Crystal	Symmetry	Theory	Result
CdZnTe2	P3m1	rVV10	volume of the unit cell (8 atoms) 272.3 Å³; volume per atom 34.04 Å³
InAl5As6	Pmm2	SevenNet-l3i5 (machine-learned potential)	volume of the unit cell (12 atoms) 295.0 Å³
Al2S3	I41md	LDA	volume of the unit cell 455.8 Å³; number of atoms in the cell 20; volume per atom 22.79 Å³
Ta2O5	Cmmm	vdW-DF-cx	volume of the unit cell (Z = 2) 194.0 Å³; volume per atom 13.86 Å³
Cs2LaYO4	P2/m	PBEsol	volume of the unit cell (8 atoms) 154.2 Å³
Mg3Al2Si3O12	Ia-3d	r²SCAN+rVV10	volume of the unit cell (160 atoms) 1491 Å³
NaLiS2	P6_3/mmc	PBEsol	volume of the unit cell 149.7 Å³; number of formula units Z 2; volume per atom 18.71 Å³
Mg3La	P6_3/mmc	r2SCAN	volume of the unit cell 219.8 Å³; number of atoms in the cell 8